{"formula": "potassium actinium aluminum oxide (KAc₂AlO₅)", "sg": "I4/mcm, No. 140", "xc": "r2SCAN meta-GGA", "m*_DOS (electrons) [m_e]": 0.47, "effective density of states in the conduction band at 300 K [per cm³]": 8.1e+18, "CB1–CB2 separation [eV]": 0.28, "hole effective mass m_h* [m_e]": 1.2, "density of states effective mass of holes [m_e]": 5.0, "N_v at 300 K [per cm³]": 2.8e+20}
{"formula": "thallium cerium copper sulfide (TlCeCuS₃)", "sg": "Cmcm, No. 63", "xc": "r2SCAN meta-GGA", "calculated smallest valence-to-conduction band separation at the same k-point [eV]": 0.76, "calculated E_gap with SO coupling [eV]": 0.66}
{"formula": "intermetallic SrIrZnGa", "sg": "R3m, No. 160", "xc": "r2SCAN meta-GGA", "g(E_F) [per eV per atom]": 0.44}
{"formula": "intermetallic NbMnCo₂", "sg": "Fm3̄m, No. 225", "xc": "r2SCAN meta-GGA", "ΔE_f [eV/atom]": -0.23}
{"formula": "La₂Pd₄GeAs₃", "sg": "P4̄m2, No. 115", "xc": "r2SCAN meta-GGA", "mean atoms-in-molecules (AIM) basin volume for La [Å^3]": 21.7, "mean atoms-in-molecules (AIM) basin volume for Pd [Å^3]": 19.0, "mean atoms-in-molecules (AIM) basin volume for Ge [Å^3]": 17.4, "mean atoms-in-molecules (AIM) basin volume for As [Å^3]": 19.7}
{"formula": "intermetallic Sc₈FeBi₂", "sg": "Immm, No. 71", "xc": "r2SCAN meta-GGA", "atomic volume [A^3/atom]": 22.4}
{"formula": "Ca₂Ni₆SiB", "sg": "R3̄m, No. 166", "xc": "r2SCAN meta-GGA", "CIE 1976 lightness": 80, "redness (a*)": -2, "b*": 6, "chroma C*": 6}
{"formula": "lanthanum ruthenium palladium silicide (LaRuPdSi₂)", "sg": "I4̄m2, No. 119", "case": "substitutional zirconium impurity at the lanthanum site, 1 out of 9", "xc": "vdW-DF3-opt1", "ΔE_sub [eV]": 0.75}